DFT results

At the DFT (r2SCAN) level, Sc2Mn17C2 in C2/m shows a ρλ along the worst axis of 45.7 ×10⁻¹⁶ Ω m² and a spin polarization of the current of -6 %.
According to DFT (r2SCAN), Y3Mg7Pt4 in C2/m has a ρλ along the worst axis of 26.3 ×10⁻¹⁶ Ω m².
At the DFT (r2SCAN) level, MnPt3Si4Y2 in P-4m2 shows a ρλ along the worst axis of 52.2 ×10⁻¹⁶ Ω m².
According to DFT (r2SCAN), AlHf4Ru5 in P4/mmm has a ρλ along the worst axis of 34.0 ×10⁻¹⁶ Ω m².
According to DFT (r2SCAN), Ge2Nb2V in P4/mbm has a ρλ along the worst axis of 24.4 ×10⁻¹⁶ Ω m² and a spin polarization of the current of 51 %.
At the DFT (r2SCAN) level, Ge2Hf in Cmcm shows a ρλ along the worst axis of 45.4 ×10⁻¹⁶ Ω m².
According to DFT (r2SCAN), GaMg2Rh3 in Cmmm has a ρλ along the worst axis of 11.3 ×10⁻¹⁶ Ω m².
At the DFT (r2SCAN) level, Pd6CuSe2 in Fmmm shows a ρλ along the worst axis of 32.6 ×10⁻¹⁶ Ω m².